Calculated properties

VASP (PBE) and PyCCE run on NV defect (q = −1) in 3C-SiC with one Sn atom in a back position and isotopic fractions of 1.1% carbon-13 and 2.7% silicon-29 finished: isotropic part of the ¹³C hyperfine tensor at C1 = 60.1 MHz, expected number of nuclear memories per defect = 0.321, T2* (Ramsey) = 2.77 µs, Hahn-echo coherence time T_2 = 1.88 ms